Simulation summary

compound & symmetry & system & functional & result \\
\hline
Sc3RhCu2 & - & (10-10) film, about 8 Å thick ({211} on the underlying cubic axes), with Au for the outermost Cu & DFT-HSE06 & calculated band gap 0.00 eV \\
Fm-3m Au(111) on Fm-3m SrS(100), fit 2 & - & - & r²SCAN+rVV10 & shortest distance across 2.77 Å; interface dipole 1.92 eV \\
ScAlO3 & Pnma & temperature: 300, grain: 20 & Boltzmann equation in r²SCAN & mean lattice thermal conductivity at 300 K by the Boltzmann equation in r2SCAN 22.80 W/(m K); lattice thermal conductivity in its worst direction at 300 K by the Boltzmann equation in r2SCAN 12.78 W/(m K); ratio of the best direction's lattice thermal conductivity to the worst's at 300 K by the Boltzmann equation in r2SCAN 2.72; mean width of the phonons, as a share of their frequency, at 300 K by the Boltzmann equation in r2SCAN 0.90 %; share of the lattice thermal conductivity that is tunnelling between modes at 300 K by the Boltzmann equation in r2SCAN 2.00 %; mean lattice thermal conductivity in r2SCAN at 300 K in grains of 20 nm 7.6 W/(m K) \\
trinickel tetrasulfide & Fd$\bar{3}$m & - & HSEsol & net moment 0.00 μB/atom \\